Calculated properties

Ti3Pt7 (C2/m)
functional: DFT-r2SCAN
imaginary part of the interband dielectric function at 0.5 eV: 44
imaginary part of the interband dielectric function at 0.75 eV: 45
imaginary part of the interband dielectric function at 1 eV: 43
imaginary part of the interband dielectric function at 1.25 eV: 39
imaginary part of the interband dielectric function at 1.5 eV: 31
imaginary part of the interband dielectric function at 2 eV: 33

trigonal Sr3ScNb2O9 (P-3m1)
functional: DFT-r2SCAN
imaginary part of the interband dielectric function at 3 eV: 0.10
imaginary part of the interband dielectric function at 5 eV: 3.6

tetragonal LaAu2Al2 (P4/nmm)
functional: DFT-r2SCAN
imaginary part of the interband dielectric function at 3 eV: 7.3
imaginary part of the interband dielectric function at 5 eV: 8.7

orthorhombic La3Pd2Au3 (Cmcm)
functional: DFT-r2SCAN
imaginary part of the interband dielectric function at 3 eV: 11
imaginary part of the interband dielectric function at 5 eV: 6.8

LaYNi4Sn2 (P-6m2)
functional: DFT-r2SCAN
imaginary part of the interband dielectric function at 0.5 eV: 44
imaginary part of the interband dielectric function at 0.75 eV: 19
imaginary part of the interband dielectric function at 1 eV: 14
imaginary part of the interband dielectric function at 1.25 eV: 13
imaginary part of the interband dielectric function at 1.5 eV: 14
imaginary part of the interband dielectric function at 2 eV: 13

tetragonal TaAu2Zn (P4/mmm)
functional: DFT-r2SCAN
imaginary part of the interband dielectric function at 0.5 eV: 40
imaginary part of the interband dielectric function at 0.75 eV: 27
imaginary part of the interband dielectric function at 1 eV: 29
imaginary part of the interband dielectric function at 1.25 eV: 19
imaginary part of the interband dielectric function at 1.5 eV: 12
imaginary part of the interband dielectric function at 2 eV: 8.5

orthorhombic Hf6ZrTi (Amm2)
functional: DFT-r2SCAN
imaginary part of the interband dielectric function at 0.5 eV: 18
imaginary part of the interband dielectric function at 0.75 eV: 37
imaginary part of the interband dielectric function at 1 eV: 43
imaginary part of the interband dielectric function at 1.25 eV: 32
imaginary part of the interband dielectric function at 1.5 eV: 29
imaginary part of the interband dielectric function at 2 eV: 28

rhombohedral ScNi4Ga2Al (R-3m)
functional: DFT-r2SCAN
imaginary part of the interband dielectric function at 3 eV: 13
imaginary part of the interband dielectric function at 5 eV: 8.9

orthorhombic Nb3GeC (Cmcm)
functional: DFT-r2SCAN
imaginary part of the interband dielectric function at 0.5 eV: 50
imaginary part of the interband dielectric function at 0.75 eV: 42
imaginary part of the interband dielectric function at 1 eV: 45
imaginary part of the interband dielectric function at 1.25 eV: 38
imaginary part of the interband dielectric function at 1.5 eV: 32
imaginary part of the interband dielectric function at 2 eV: 23

ZrNiSb (Pnma)
functional: DFT-r2SCAN
imaginary part of the interband dielectric function at 3 eV: 13
imaginary part of the interband dielectric function at 5 eV: 10

cubic ScZrIrPt (F-43m)
functional: DFT-r2SCAN
imaginary part of the interband dielectric function at 3 eV: 7.1
imaginary part of the interband dielectric function at 5 eV: 13

ZrTaSe4 (P2/m)
functional: r2SCAN+rVV10
imaginary part of the interband dielectric function at 0.5 eV: 3.4
imaginary part of the interband dielectric function at 0.75 eV: 2.7
imaginary part of the interband dielectric function at 1 eV: 4.3
imaginary part of the interband dielectric function at 1.25 eV: 8.4
imaginary part of the interband dielectric function at 1.5 eV: 11
imaginary part of the interband dielectric function at 2 eV: 10

Sc3Au2Zn7 (R-3m)
functional: DFT-r2SCAN
imaginary part of the interband dielectric function at 0.5 eV: 102
imaginary part of the interband dielectric function at 0.75 eV: 61
imaginary part of the interband dielectric function at 1 eV: 34
imaginary part of the interband dielectric function at 1.25 eV: 20
imaginary part of the interband dielectric function at 1.5 eV: 13
imaginary part of the interband dielectric function at 2 eV: 8.8

orthorhombic Pr3Ag4Sn4 (Immm)
functional: DFT-r2SCAN
imaginary part of the interband dielectric function at 3 eV: 19
imaginary part of the interband dielectric function at 5 eV: 6.5

Pd3Ag2Au6 (C2/m)
functional: DFT-r2SCAN
imaginary part of the interband dielectric function at 3 eV: 10
imaginary part of the interband dielectric function at 5 eV: 4.8

tetragonal HgGeSb2 (I-42d)
functional: r2SCAN+rVV10
imaginary part of the interband dielectric function at 3 eV: 14
imaginary part of the interband dielectric function at 5 eV: 8.3